We ran r2SCAN+rVV10 on K3AsS3 (P213) and found that its unit cell volume is 802.8 Å³, its number of formula units Z is 4 and its volume per atom is 28.67 Å³.

We ran r²SCAN on TeO3 (Pnma) and found that its unit cell volume is 188.8 Å³, its number of atoms in the cell is 16 and its volume per atom is 11.80 Å³.

We ran r2SCAN+rVV10 on AgAuCl4 (I4/mcm) and found that its volume of the conventional unit cell is 552.0 Å³ and its number of atoms in the cell is 24.

When Li2Fr2P2S6 (C2/m) is calculated with r2SCAN+rVV10, the conventional cell volume (24 atoms) is 666.2 Å³ and the volume per atom is 27.76 Å³.

When Ti4Cu3O12 (Im-3) is calculated with SevenNet-l3i5 (machine-learned potential), the cell volume is 403.4 Å³, the number of atoms in the cell is 38 and the volume per atom is 10.62 Å³.

When Er3Al5O12 (Ia-3d) is calculated with RPBE, the cell volume (160 atoms) is 1794 Å³.

When NbScMg2O6 (R3) is calculated with r²SCAN, the unit cell volume (hexagonal axes) is 330.6 Å³ and the number of formula units Z is 3.

When vysotskite (PdS) is calculated with BEEF-vdW, the cell volume (Z = 8) is 289.9 Å³.

We ran PET-OMat-S (machine-learned potential) on Zr3Ti2HfN4 (Cm) and found that its conventional cell volume (20 atoms) is 270.6 Å³.

We ran r2SCAN+U on MnS2O4As2F12 (Fdd2) and found that its unit cell volume (168 atoms) is 2468 Å³.

When SnSiO4 (F-43m) is calculated with revPBE, the volume of the unit cell (24 atoms) is 556.2 Å³.

We ran r²SCAN on Pb4TlPd3Cs (Pmmm) and found that its cell volume is 282.2 Å³ and its number of formula units Z is 1.

When Sr2CaPBi (P4/mmm) is calculated with AM05, the unit-cell volume is 175.9 Å³ and the number of atoms in the cell is 5.

When KAuI4 (P21/c) is calculated with r2SCAN+rVV10, the conventional cell volume (Z = 4) is 925.2 Å³ and the volume per atom is 38.55 Å³.

When FeTi2CSn (P4/mmm) is calculated with PBE (remark: not the ground state), the conventional cell volume is 70.85 Å³, the number of formula units Z is 1 and the volume per atom is 14.17 Å³.

We ran PBE on Zr2CN (P-3m1) and found that its volume of the unit cell (Z = 1) is 50.54 Å³.

When PdPtAgTa (I-4m2) is calculated with LDA, the unit-cell volume is 122.0 Å³ and the number of formula units Z is 2.

We ran MACE-MPA-0 (machine-learned potential) on NbTaN2 (Cm) and found that its unit cell volume is 174.6 Å³, its number of formula units Z is 4 and its volume per atom is 10.91 Å³.

We ran r²SCAN on YTiAu6 (Pmm2) and found that its volume of the conventional unit cell (Z = 1) is 146.9 Å³.

We ran r2SCAN+rVV10 on Co2SbAsS2 (P21) and found that its unit cell volume is 183.8 Å³ and its number of formula units Z is 2.

We ran r2SCAN+rVV10 on PbK2Se2O8 (R-3m) and found that its unit cell volume (hexagonal axes, 39 atoms) is 580.0 Å³.

When H2Al2TeSeO10 (C2) is calculated with r²SCAN, the unit cell volume is 350.6 Å³ and the number of atoms in the cell is 32.

When Pb2Cl5F (I4mm) is calculated with r²SCAN, the unit cell volume (16 atoms) is 561.3 Å³ and the volume per atom is 35.08 Å³.

We ran PBEsol on Zn3CdSSe2Te (Pm) and found that its volume of the conventional unit cell is 194.2 Å³, its number of formula units Z is 1 and its volume per atom is 24.28 Å³.